Computed values

DFT (r2SCAN) gives Sc6Ge2AsS3 [C2/m] a formation enthalpy of -1.7 eV/atom. PBEsol+U+SOC predicts that a (001) thin film of Ba2Sr2Zn (~13 Å thick, indexed on the ordered crystal's axes) has a workfunction of 2.6 eV. hybrid DFT (HSE06) predicts that Cu3Sn [P63/mmc] ((11-20) biaxial strain, ε = +1.5%) (remark: without LO-TO splitting) has a top zone-centre optical mode of 196 cm^-1. DFT (r2SCAN) predicts that LaCu2GaSn [P4/nmm] has an orbital-resolved DOS at E_F for La 5d (eV⁻¹ per La atom) of 0.71, an orbital-resolved DOS at E_F for La 4f (eV⁻¹ per La atom) of 0.086, an orbital-resolved DOS at E_F for Cu 3d (eV⁻¹ per Cu atom) of 0.11, an orbital-resolved DOS at E_F for Ga 4s (eV⁻¹ per Ga atom) of 0.041, an orbital-resolved DOS at E_F for Ga 4p (eV⁻¹ per Ga atom) of 0.38 and an orbital-resolved DOS at E_F for Sn 5s (eV⁻¹ per Sn atom) of 0.028. DFT (r2SCAN) gives orthorhombic MgGeN2 [Pna21] (remark: signs depend on the cell's orientation) a NLO coefficient d31 of -2.03 pm/V, a NLO coefficient d33 of 1.78 pm/V and a NLO coefficient d32 of -1.70 pm/V. DFT (r2SCAN) gives InGa3Sb4 [R3m] a lowest optical phonon frequency at Γ (imaginary shown as negative) of 32.72 cm^-1, a lattice thermal conductivity at room temperature, averaged over x, y and z of 14.98 W/m·K, a κ_ph(300 K) perpendicular to the c axis of 16.42 W/m·K and a Tr(κ_L)/3 at room temperature with zero isotopic mass variance of 15.20 W/m·K. DFT (PBEsol) gives Sn2SeSO10 [C2] an electron band mass of 0.53 mₑ. DFT (PBEsol) gives BaMgCu2Si2 [P-3m1] an average volume per atom of 19 A^3/atom. r²SCAN+rVV10 gives Fm-3m HfN(100) on I-42d CuPN2(101) a shortest film–substrate distance of 1.96 angstrom and an interface dipole potential step ΔV of -2.39 eV. DFT (r2SCAN) predicts that CuTiF6 [I4/mmm] has a magnetic polarization J of 0.10 T. r²SCAN+SOC predicts that AgVF6 [C2/m] (remark: The undoped crystal's own electrons and holes change the coefficient by 10 μV/K or more up to 10¹⁹ per cm³ at 900 K, and the second set's often at heavier doping and lower temperature too. Those values hang on the gap, and on giving electrons and holes the same relaxation time. r2SCAN usually makes a gap too narrow. HSE06 gives these bands a gap of 2.10 eV) has an undoped Seebeck coefficient at 600 K of 724 μV K⁻¹ and an undoped Seebeck coefficient at 900 K of 526 μV K⁻¹. DFT (r2SCAN) predicts that La3SnO3 [C2/m] (remark: metallic, and in good metals electrons carry most of the heat) has a B/G ratio of 2.39, a longitudinal wave velocity of 4.56 km s⁻¹, a transverse sound velocity of 2.36 km s⁻¹, an average sound velocity of 2.64 km s⁻¹, a θ_D of 279 K and a minimum lattice thermal conductivity of 0.65 W/m·K. DFT (r2SCAN) predicts that Cu2MgTiSe4 [I-42m] has a V_zz(Se) of 3.00 ×10²¹ V/m² and a (V_xx − V_yy)/V_zz at the Se site of 0.98. optPBE-vdW predicts that BaNi2P2 [I4/mmm] (external pressure of 3 GPa) (remark: without LO-TO splitting) has a top zone-centre optical mode of 327 cm^-1. DFT (r2SCAN) predicts that La3AgZn3 [Imm2] has a number of 5d electrons per lanthanum atom in filled states of 2.6, a barycentre of the filled part of the La 5d band referenced to the Fermi energy of -1.52 eV, a number of 4f electrons per lanthanum atom in filled states of 0.1, a barycentre of the filled part of the La 4f band referenced to the Fermi energy of -1.08 eV, a number of 4d electrons per silver atom in filled states of 9.7 and a barycentre of the filled part of the Ag 4d band referenced to the Fermi energy of -5.28 eV. r²SCAN+rVV10 predicts that amorphous Si0.51Ge0.25Sr0.24O1.76 (remark: a learned potential made the glass) has a density of 3.324 g cm⁻³, a Young's modulus E of 63.841 GPa, a mean cationic coordination number ⟨CN⟩ of 4.773, an average bond length of 1.994 angstrom and an energy of formation from the elements of -2.740 eV/atom.